Calculations on ZrTiGe2 in Pmma with PET-OMat-S (machine-learned potential) yield a unit cell volume of 143.1 Å³, a number of atoms in the cell of 8 and a volume per atom of 17.89 Å³.
Calculations on PdPb2Br6 in P21/c with r2SCAN+rVV10 yield a unit cell volume of 582.3 Å³ and a number of formula units Z of 2.
With DFT-PBE, we obtain for MoNbEu2N4 in Pmma a unit-cell volume of 199.4 Å³, a number of atoms in the cell of 16 and a volume per atom of 12.46 Å³.
With r2SCAN+rVV10, we obtain for TiGeO4 in P21212 a unit cell volume of 115.3 Å³ and a number of atoms in the cell of 12.
With DFT-PBEsol, we obtain for MgHg2PbS4 in I-4 a unit-cell volume (Z = 2) of 426.1 Å³.
Calculations on Ca5As7P in Cm with DFT-r2SCAN yield a unit-cell volume (26 atoms) of 649.6 Å³.
Calculations on LiCsCl2 in P4/nmm with PBE0 yield a unit cell volume of 231.4 Å³ and a number of formula units Z of 2.
Calculations on cubic perovskite strontium metasilicate with DFT-r2SCAN yield a unit cell volume of 49.12 Å³, a number of atoms in the cell of 5 and a volume per atom of 9.825 Å³.
With SevenNet-l3i5 (machine-learned potential), we obtain for SiGe in R-3m a conventional cell volume (hexagonal axes) of 262.8 Å³ and a number of atoms in the cell of 12.
With optPBE-vdW, we obtain for CrV2WN4 in Cmmm a unit-cell volume (16 atoms) of 149.7 Å³ and a volume per atom of 9.354 Å³.
With r2SCAN+rVV10, we obtain for Na2SiB3 in R-3m a volume of the unit cell (hexagonal axes) of 523.8 Å³, a number of atoms in the cell of 36 and a volume per atom of 14.55 Å³.
With SevenNet-l3i5 (machine-learned potential), we obtain for Cu7InO4 in C2/m (remark: doubtful: it relaxed to a cell whose proportions differ from the given one's by over 8%) a conventional cell volume of 328.8 Å³, a number of formula units Z of 2 and a volume per atom of 13.70 Å³.
Calculations on MoGaB in Cmcm with DFT-r2SCAN yield a unit cell volume of 139.2 Å³ and a number of formula units Z of 4.
Calculations on AcBa2SF5 in P4/nmm with SCAN yield a conventional cell volume of 359.1 Å³ and a number of atoms in the cell of 18.
With DFT-r2SCAN, we obtain for CaSiP2 in P41212 a volume of the unit cell (64 atoms) of 1354 Å³ and a volume per atom of 21.16 Å³.
Calculations on Rh2O3(II)-type aluminium oxide with DFT-HSE06 yield a unit cell volume (20 atoms) of 165.5 Å³.
Calculations on SrCaC2O6 in R-3 with DFT-HSE06 yield a unit-cell volume (hexagonal axes) of 401.4 Å³ and a number of formula units Z of 3.
With DFT-r2SCAN, we obtain for Co2RhAl in P4/mmm a unit cell volume (Z = 1) of 49.92 Å³ and a volume per atom of 12.48 Å³.
With PET-OMat-S (machine-learned potential), we obtain for WCrNb in P-4m2 a cell volume V (12 atoms) of 190.6 Å³.
With r2SCAN+rVV10, we obtain for BiSr8Sb3Se2 in C2 a unit cell volume of 946.4 Å³, a number of formula units Z of 2 and a volume per atom of 33.80 Å³.
With DFT-PBEsol, we obtain for HgMnSr2O2Se2 in Cm a cell volume (Z = 2) of 345.0 Å³.
Calculations on PdCuZr4As6 in I-42m with DFT-HSE06 yield a unit cell volume of 444.0 Å³ and a number of formula units Z of 2.
Calculations on HfThO4 in C2/c with r2SCAN+rVV10 yield a unit cell volume (24 atoms) of 322.3 Å³.
Calculations on calcium fluoride (CaF2) in Fm-3m with PW91 yield a unit cell volume (Z = 4) of 166.3 Å³.
Calculations on AlTlNi6N2 in P4/mmm with MACE-MPA-0 (machine-learned potential) yield a unit cell volume (Z = 1) of 113.9 Å³.
Calculations on Pd2MgSi in Pnma with DFT-r2SCAN yield a cell volume of 250.1 Å³ and a number of formula units Z of 4.
Calculations on ZnRu4La2Ge3 in P-4m2 with DFT-HSE06 yield a unit cell volume (10 atoms) of 184.3 Å³.
With DFT-PBEsol, we obtain for Fe2Nd2O3Se2 in I4/mmm a cell volume (Z = 2) of 278.7 Å³.
With DFT-r2SCAN, we obtain for demicheleite-(Cl) (bismuth sulfide chloride) a cell volume (Z = 4) of 325.1 Å³.
With r2SCAN+rVV10, we obtain for indium(III) fluoride (InF3) in R-3c a volume of the conventional unit cell (hexagonal axes, 24 atoms) of 335.8 Å³.
With DFT-r2SCAN, we obtain for CoPd2 in Pnma a unit cell volume of 167.4 Å³, a number of atoms in the cell of 12 and a volume per atom of 13.95 Å³.
With r2SCAN+U+rVV10, we obtain for TiLiBr4 in P2/m a unit cell volume of 154.0 Å³, a number of atoms in the cell of 6 and a volume per atom of 25.67 Å³.